buetschliite-type K2Mn(SeO3)2 by r²SCAN+U → spacing between the uppermost valence band and the next one of like spin 0.24 eV